crystal  symmetry  functional  wavenumber of the most intense infrared band [1/cm]  integrated molar absorption coefficient of the strongest IR band [km/mol]  summed IR intensity ΣI_IR [km/mol]  frequency of the highest polar LO mode [1/cm]
pyrite FeS$_{2}$  -  r²SCAN  402  1086  1213  440
Ba2Ge5Si3O18  P-6  r²SCAN  837  3348  19664  1132
rhombohedral MnPSe$_{3}$  #148  r²SCAN+rVV10 and PBEsol+U  435  559  1007  451
monoclinic Cs$_{2}$Na$_{2}$IrO$_{4}$  #12  r²SCAN and HSE06  619  732  3974  691
rhombohedral IrTe$_{6}$Br$_{3}$  #167  r²SCAN+rVV10 and r²SCAN  76  679  1835  185
monoclinic BaMgCoF$_{6}$  #15  r²SCAN+U and HSE06  375  394  2085  529
orthorhombic Ag$_{2}$ZnSiS$_{4}$  #31  r²SCAN  472  570  2472  549
monoclinic KLuW$_{2}$O$_{8}$  -  r²SCAN  599  1875  11260  944
monoclinic TaSbO$_{5}$  #15  r²SCAN  748  2756  8823  985
Sc3TiO6  P-1  PBEsol+U  383  1570  10476  721
triclinic MgCr$_{2}$Sb$_{2}$(PO$_{4}$)$_{4}$  #2  r²SCAN+U and HSE06  992  3195  18986  1287
spinel MgGa2O4  Fd-3m  r²SCAN  380  3206  4308  709
rhombohedral Ba$_{3}$ScIrO$_{6}$  #167  r²SCAN  387  2073  7373  596
tetragonal MgIn$_{2}$GeN$_{4}$  #121  r²SCAN  524  3396  7545  722
orthorhombic In$_{2}$TiO$_{5}$  #62  r²SCAN  610  2389  9716  846
CH3O3PSn  P21/c  r²SCAN+rVV10 and r²SCAN  1011  1018  4091  3118
chalcopyrite AgAlTe$_{2}$  -  r²SCAN+rVV10 and r²SCAN  316  296  842  333
trigonal AgWSbO$_{6}$  #163  r²SCAN  472  3301  8406  688
La3BiO7  Cmcm  r²SCAN  217  1510  9638  614
delafossite CuInO$_{2}$  #166  r²SCAN  379  1057  1738  715
CuC4N2H4Cl2  C2/m  r²SCAN+rVV10 and HSE06  1433  310  1225  3226
monoclinic BaZnGaF$_{7}$  #14  r²SCAN  501  212  2279  571
fluoborite (Mg$_{3}$(BO$_{3}$)F$_{3}$)  -  r²SCAN  1249  2002  4875  1342
AgP3O8  C2/m  r²SCAN  948  1839  10552  1310
cubic Cr$_{4}$SiSe$_{8}$  #216  r²SCAN and PBEsol+U  362  1234  2587  370
trigonal PdAs$_{2}$O$_{6}$  #162  PBEsol+U  530  3592  6451  708
tetragonal BaSiAs$_{2}$  #122  r²SCAN+rVV10 and r²SCAN  387  463  1336  408
GaCrMoO6  P42nm  r²SCAN+U and HSE06  552  2637  13714  811
monoclinic MgPSeS$_{2}$  #12  r²SCAN+rVV10 and r²SCAN  566  357  1566  593
monoclinic Ca$_{2}$TiWO$_{6}$  #14  r²SCAN+U and HSE06  252  1714  15320  689
BaSi4O9  P321  r²SCAN  754  2032  11348  1105
CsFeF3  C2/c  r²SCAN+U and HSE06  392  171  1064  464